Calculated properties

Zr6B2CS3 [C2/m, no. 12] | r2SCAN | absorptive part of the interband relative permittivity at 0.5 eV: 36 | absorptive part of the interband relative permittivity at 0.75 eV: 11 | absorptive part of the interband relative permittivity at 1 eV: 5.9 | absorptive part of the interband relative permittivity at 1.25 eV: 4.2 | absorptive part of the interband relative permittivity at 1.5 eV: 4.0 | absorptive part of the interband relative permittivity at 2 eV: 8.6
La3Ir7Zn2 [R-3m, no. 166] | r2SCAN | absorptive part of the interband relative permittivity at 3 eV: 14 | absorptive part of the interband relative permittivity at 5 eV: 8.5
Nb6Al7 [R-3m, no. 166] | r2SCAN | absorptive part of the interband relative permittivity at 0.5 eV: 66 | absorptive part of the interband relative permittivity at 0.75 eV: 44 | absorptive part of the interband relative permittivity at 1 eV: 41 | absorptive part of the interband relative permittivity at 1.25 eV: 37 | absorptive part of the interband relative permittivity at 1.5 eV: 31 | absorptive part of the interband relative permittivity at 2 eV: 25
In3O3N [Ima2, no. 46] | r2SCAN | absorptive part of the interband relative permittivity at 3 eV: 1.7 | absorptive part of the interband relative permittivity at 5 eV: 2.9
La2Pd2Ge [C2/c] | r2SCAN | absorptive part of the interband relative permittivity at 3 eV: 11 | absorptive part of the interband relative permittivity at 5 eV: 9.5
Pd4Sn3Ge [Pm, no. 6] | r2SCAN | absorptive part of the interband relative permittivity at 0.5 eV: 47 | absorptive part of the interband relative permittivity at 0.75 eV: 34 | absorptive part of the interband relative permittivity at 1 eV: 33 | absorptive part of the interband relative permittivity at 1.25 eV: 28 | absorptive part of the interband relative permittivity at 1.5 eV: 26 | absorptive part of the interband relative permittivity at 2 eV: 24
YAg2Zn2 [I4/mmm, no. 139] | r2SCAN | absorptive part of the interband relative permittivity at 3 eV: 4.7 | absorptive part of the interband relative permittivity at 5 eV: 7.5
Ti3ZnN [P6_3/mmc, no. 194] | r2SCAN | absorptive part of the interband relative permittivity at 3 eV: 14 | absorptive part of the interband relative permittivity at 5 eV: 6.5
Ca3LaPd2 [Pmc2_1, no. 26] | r2SCAN | absorptive part of the interband relative permittivity at 0.5 eV: 74 | absorptive part of the interband relative permittivity at 0.75 eV: 48 | absorptive part of the interband relative permittivity at 1 eV: 34 | absorptive part of the interband relative permittivity at 1.25 eV: 26 | absorptive part of the interband relative permittivity at 1.5 eV: 22 | absorptive part of the interband relative permittivity at 2 eV: 8.9
CeYS2F2 [P4mm, no. 99] | r2SCAN | absorptive part of the interband relative permittivity at 0.5 eV: 1.1 | absorptive part of the interband relative permittivity at 0.75 eV: 0.56 | absorptive part of the interband relative permittivity at 1 eV: 0.48 | absorptive part of the interband relative permittivity at 1.25 eV: 0.28 | absorptive part of the interband relative permittivity at 1.5 eV: 0.19 | absorptive part of the interband relative permittivity at 2 eV: 0.18
Hf3RhPd2Ga3 [P-6, no. 174] | r2SCAN | absorptive part of the interband relative permittivity at 3 eV: 16 | absorptive part of the interband relative permittivity at 5 eV: 11
BaMgAg2In [I-4m2, no. 119] | r2SCAN | absorptive part of the interband relative permittivity at 0.5 eV: 71 | absorptive part of the interband relative permittivity at 0.75 eV: 52 | absorptive part of the interband relative permittivity at 1 eV: 41 | absorptive part of the interband relative permittivity at 1.25 eV: 27 | absorptive part of the interband relative permittivity at 1.5 eV: 18 | absorptive part of the interband relative permittivity at 2 eV: 7.5
MgTaCo4 [F-43m] | r2SCAN | absorptive part of the interband relative permittivity at 3 eV: 23 | absorptive part of the interband relative permittivity at 5 eV: 9.1
La2Pt4AsP3 [P-4m2, no. 115] | r2SCAN | absorptive part of the interband relative permittivity at 0.5 eV: 35 | absorptive part of the interband relative permittivity at 0.75 eV: 41 | absorptive part of the interband relative permittivity at 1 eV: 33 | absorptive part of the interband relative permittivity at 1.25 eV: 21 | absorptive part of the interband relative permittivity at 1.5 eV: 13 | absorptive part of the interband relative permittivity at 2 eV: 13
Cu2Si [Cmmm, no. 65] | r2SCAN | absorptive part of the interband relative permittivity at 3 eV: 14 | absorptive part of the interband relative permittivity at 5 eV: 7.1
YZr2Co2 [I4/mmm, no. 139] | r2SCAN | absorptive part of the interband relative permittivity at 3 eV: 17 | absorptive part of the interband relative permittivity at 5 eV: 8.5
PrRu2P2 [I4/mmm] | r2SCAN | absorptive part of the interband relative permittivity at 3 eV: 12 | absorptive part of the interband relative permittivity at 5 eV: 10
CuMn4S8 [F-43m] | r2SCAN | absorptive part of the interband relative permittivity at 0.5 eV: 6.8 | absorptive part of the interband relative permittivity at 0.75 eV: 9.8 | absorptive part of the interband relative permittivity at 1 eV: 13 | absorptive part of the interband relative permittivity at 1.25 eV: 14 | absorptive part of the interband relative permittivity at 1.5 eV: 16 | absorptive part of the interband relative permittivity at 2 eV: 12
YAu2ZnGa [I-4m2, no. 119] | r2SCAN | absorptive part of the interband relative permittivity at 3 eV: 12 | absorptive part of the interband relative permittivity at 5 eV: 6.5
Ca2Pt2Zn [C2/c, no. 15] | r2SCAN | absorptive part of the interband relative permittivity at 0.5 eV: 60 | absorptive part of the interband relative permittivity at 0.75 eV: 47 | absorptive part of the interband relative permittivity at 1 eV: 30 | absorptive part of the interband relative permittivity at 1.25 eV: 19 | absorptive part of the interband relative permittivity at 1.5 eV: 15 | absorptive part of the interband relative permittivity at 2 eV: 12
YSc2Ni4Ge4 [Immm] | r2SCAN | absorptive part of the interband relative permittivity at 3 eV: 16 | absorptive part of the interband relative permittivity at 5 eV: 9.7
Mg3Ni2In7 [Cmmm] | r2SCAN | absorptive part of the interband relative permittivity at 3 eV: 12 | absorptive part of the interband relative permittivity at 5 eV: 2.8
LaYAu [P4/nmm] | r2SCAN | absorptive part of the interband relative permittivity at 3 eV: 9.6 | absorptive part of the interband relative permittivity at 5 eV: 6.6
Pt6Zn5Al [Immm, no. 71] | r2SCAN | absorptive part of the interband relative permittivity at 0.5 eV: 27 | absorptive part of the interband relative permittivity at 0.75 eV: 13 | absorptive part of the interband relative permittivity at 1 eV: 13 | absorptive part of the interband relative permittivity at 1.25 eV: 16 | absorptive part of the interband relative permittivity at 1.5 eV: 14 | absorptive part of the interband relative permittivity at 2 eV: 12
Sn5As4Se [C2/m] | r2SCAN | absorptive part of the interband relative permittivity at 3 eV: 17 | absorptive part of the interband relative permittivity at 5 eV: 2.8
Sc2GaP [Cmcm, no. 63] | r2SCAN | absorptive part of the interband relative permittivity at 3 eV: 8.9 | absorptive part of the interband relative permittivity at 5 eV: 9.6
Nb4Ru5Al [P4/mmm, no. 123] | r2SCAN | absorptive part of the interband relative permittivity at 0.5 eV: 103 | absorptive part of the interband relative permittivity at 0.75 eV: 52 | absorptive part of the interband relative permittivity at 1 eV: 27 | absorptive part of the interband relative permittivity at 1.25 eV: 21 | absorptive part of the interband relative permittivity at 1.5 eV: 23 | absorptive part of the interband relative permittivity at 2 eV: 28
MgPdAl3 [Pnma, no. 62] | r2SCAN | absorptive part of the interband relative permittivity at 3 eV: 14 | absorptive part of the interband relative permittivity at 5 eV: 4.2
Hf4NiRh [I422, no. 97] | r2SCAN | absorptive part of the interband relative permittivity at 3 eV: 13 | absorptive part of the interband relative permittivity at 5 eV: 8.8
DyMn12 [I-4m2, no. 119] | r2SCAN | absorptive part of the interband relative permittivity at 3 eV: 15 | absorptive part of the interband relative permittivity at 5 eV: 8.3
Ca2Pd6Sn [P-3m1] | r2SCAN | absorptive part of the interband relative permittivity at 3 eV: 9.9 | absorptive part of the interband relative permittivity at 5 eV: 4.8
TaVW2 [Fm-3m, no. 225] | r2SCAN | absorptive part of the interband relative permittivity at 0.5 eV: 41 | absorptive part of the interband relative permittivity at 0.75 eV: 25 | absorptive part of the interband relative permittivity at 1 eV: 19 | absorptive part of the interband relative permittivity at 1.25 eV: 20 | absorptive part of the interband relative permittivity at 1.5 eV: 24 | absorptive part of the interband relative permittivity at 2 eV: 23